Computed values

r²SCAN+U run on K2PbUBr8 in P2/m finished: effective density of valence states at 300 K = 4.8e+19 per cm³, distance to the next valence band of its spin = 0.22 eV, distance to the valence top of the other spin = 0.06 eV
r²SCAN run on SrZnS2 in Pnma finished: density = 3.96 g/cm³, energy above competing phases = 67 meV/atom, cohesive energy = 3.95 eV/atom
AM05 run on CuAlSiSe4 in I-4 finished: volume = 22.4 Å³ per atom
r²SCAN+SOC run on LaCrAl5 in P4/mmm finished: magnetic anisotropy constant = 0.20 MJ/m³, magnetic anisotropy energy = 0.17 meV per magnetic atom
r²SCAN+rVV10 run on Y8GaGe3Se4 in R-3m finished: interband ε2 (3 eV) = 7.8, interband ε2 (5 eV) = 7.1
r²SCAN run on Sc3AuO in I4/mcm finished: absorption of a small sphere in water (400 to 700 nm) = 17 μm²/μm³, absorption of a small sphere in water (700 to 1350 nm) = 5.4 μm²/μm³
GGA-PBEsol run on Pd2AuAl in P4/mmm finished: formation energy = -0.63 eV per atom
r²SCAN run on Ba2Ag5BiSe6 in C2/m finished: mean electronic relative permittivity = 8.804, long-wavelength refractive index (mean over directions) = 2.967
r²SCAN+U run on Sc3WO6 in R32 finished: magnetic moment = 0.00 μB per atom
r²SCAN run on Ti5B6(021) in Cmmm, Ti-terminated, with Ti, Ti and B beneath finished: work function = 3.38 eV
r²SCAN+rVV10 run on C6H18B3Cl6N3Si3 in R3c finished: gap slope with pressure = 135 meV/GPa, theoretical gap slope with log volume = -1.39 eV, hydrostatic bulk modulus = 10.3 GPa
r²SCAN run on amorphous Al0.74Si0.18Y0.08O1.59 (remark: a learned potential made the glass) finished: static dielectric constant = 8.443